{"compound": "Hf2S6V", "space_group": "R-3", "system": "at 2 GPa", "method": "rMGGAC", "remark": "doubtful", "density of states within about 0.2 eV of the Fermi level [states/eV per atom]": 0.368}
{"compound": "Al3CuPt2", "space_group": "P-3m1", "method": "DFT-PBEsol", "density of states within about 0.2 eV of the Fermi level [states/eV per atom]": 0.215, "shear modulus (Hill average) [GPa]": 46.49, "Young's modulus (Hill average) [GPa]": 128.1, "elastic constant C11 [GPa]": 273.3, "elastic constant C12 [GPa]": 141.5, "elastic constant C13 [GPa]": 111.3}
{"compound": "Ba2Rh2Zn", "space_group": "R-3m", "system": "-0.8% biaxial strain in the (0001) plane", "method": "TASK", "density of states within about 0.2 eV of the Fermi level [states/eV per atom]": 0.509}
{"compound": "CaIn2Pt4Y", "space_group": "P-6m2", "system": "(11-20) facet, 9.1 Å film", "method": "DFT-r2SCAN", "density of states within about 0.2 eV of the Fermi level [states/eV per atom]": 0.431}
{"compound": "NbTi2SiC4", "space_group": "P3m1", "method": "DFT-r2SCAN", "density of states within about 0.2 eV of the Fermi level [states/eV per atom]": 0.302}
{"compound": "Cd2ZnZr2", "space_group": "I4/mmm", "system": "on the lattice of Mg2Zr2Zn", "method": "r²SCAN+rVV10", "density of states within about 0.2 eV of the Fermi level [states/eV per atom]": 0.694}
{"compound": "BaSbAs2", "space_group": "C2/m", "system": "at 4 GPa", "method": "WC", "density of states within about 0.2 eV of the Fermi level [states/eV per atom]": 0.124}
{"compound": "PdNi2AgSn2", "space_group": "Cmmm", "system": "+0.8% biaxial strain in the (100) plane", "method": "DFT-r2SCAN", "density of states within about 0.2 eV of the Fermi level [states/eV per atom]": 0.493, "energy relative to the unstrained cell [meV/atom]": 1.015, "mean in-plane stress, positive in tension [GPa]": 1.135}